{"compound": "La2PbSnO6", "space_group": "R-3", "method": "rSCAN", "unit-cell volume (hexagonal axes, 30 atoms) [Å³]": 478.2}
{"compound": "cubic Cl6RbV", "space_group": "F-43m", "method": "r²SCAN+rVV10", "unit-cell volume [Å³]": 902.7, "number of atoms in the cell": 32}
{"compound": "orthorhombic Cd2Se3Zn", "space_group": "Cmc21", "method": "PET-OMat-S (machine-learned potential)", "unit-cell volume [Å³]": 664.6, "number of atoms in the cell": 24, "volume per atom [Å³]": 27.69}
{"compound": "orthorhombic GeIn3Sr4", "space_group": "Pmm2", "method": "DFT-r2SCAN", "unit-cell volume (Z = 1) [Å³]": 274.2, "volume per atom [Å³]": 34.27}
{"compound": "hexagonal AuBiCa", "space_group": "P63/mmc", "method": "DFT (LDA)", "unit-cell volume [Å³]": 152.1, "number of formula units Z": 2, "volume per atom [Å³]": 25.35}
{"compound": "tetragonal Al3PtRu2", "space_group": "P4/mmm", "method": "DFT-r2SCAN", "unit-cell volume [Å³]": 81.26, "number of formula units Z": 1}
{"compound": "monoclinic BiSSbTe2", "space_group": "Cm", "method": "PET-OMAD-S (machine-learned potential)", "unit-cell volume [Å³]": 601.5, "number of formula units Z": 4}
{"compound": "tetragonal Ba3In2Zn", "space_group": "P4/mmm", "method": "AM05", "unit-cell volume (6 atoms) [Å³]": 208.0}
{"compound": "orthorhombic Cl4CsLa", "space_group": "Pnma", "method": "r²SCAN+rVV10", "unit-cell volume (24 atoms) [Å³]": 696.5}
{"compound": "orthorhombic CNORb", "space_group": "Pnma", "method": "DFT-r2SCAN", "unit-cell volume (16 atoms) [Å³]": 365.4}
{"compound": "monoclinic CoNp3O12Tl2", "space_group": "C2/m", "method": "DFT-r2SCAN", "unit-cell volume (Z = 2) [Å³]": 589.3}
{"compound": "Ni2AuAgPb4", "space_group": "P2/m", "method": "WC", "unit-cell volume [Å³]": 171.3, "number of atoms in the cell": 8}
{"compound": "orthorhombic NO2YZr", "space_group": "Pnma", "method": "DFT-r2SCAN", "unit-cell volume (20 atoms) [Å³]": 262.0}
{"compound": "trigonal HfS6Ti2", "space_group": "P-31m", "method": "r²SCAN+D3(BJ)", "unit-cell volume [Å³]": 181.7, "number of formula units Z": 1, "volume per atom [Å³]": 20.18}
{"compound": "RbGaGeSe3", "space_group": "Cmcm", "method": "r²SCAN+rVV10", "unit-cell volume (24 atoms) [Å³]": 655.7, "volume per atom [Å³]": 27.32}
{"compound": "triclinic F9O3V4", "space_group": "P1", "method": "r²SCAN+U", "unit-cell volume [Å³]": 400.3, "number of formula units Z": 2, "volume per atom [Å³]": 12.51}
{"compound": "perovskite H3KMg", "method": "SevenNet-l3i5 (machine-learned potential)", "unit-cell volume (Z = 1) [Å³]": 65.17}
{"compound": "orthorhombic Ge2SeSn2Te3", "space_group": "Cmmm", "method": "DFT-r2SCAN", "unit-cell volume [Å³]": 452.3, "number of formula units Z": 2}
{"compound": "orthorhombic C4GeSn5", "space_group": "Imm2", "method": "DFT-PBEsol", "unit-cell volume [Å³]": 358.2, "number of formula units Z": 2}
{"compound": "tetragonal Au2Sn2Sr", "space_group": "P4/nmm", "method": "DFT (LDA)", "unit-cell volume [Å³]": 241.7, "number of atoms in the cell": 10}
{"compound": "cubic Ni11Si5", "space_group": "Pm-3m", "method": "r²SCAN+rVV10", "unit-cell volume (16 atoms) [Å³]": 167.6}
{"compound": "tetragonal CsHgRbTe", "space_group": "P4/nmm", "method": "TM", "unit-cell volume [Å³]": 324.5, "number of atoms in the cell": 8}
{"compound": "orthorhombic Ba2CrFeO5", "space_group": "Imma", "method": "r²SCAN+U", "unit-cell volume (Z = 4) [Å³]": 519.1}
{"compound": "tetragonal Ti2W", "space_group": "I4/mmm", "method": "DFT-PBEsol", "unit-cell volume (Z = 2) [Å³]": 96.16, "volume per atom [Å³]": 16.03}